orthorhombic Au1 Ga1 Na1 (Imm2, #44); DFT-r2SCAN; vF 7.23 10⁵ m/s
orthorhombic Ca1 Cd2 Pt1 (Pnma, #62); DFT-r2SCAN; vF 5.22 10⁵ m/s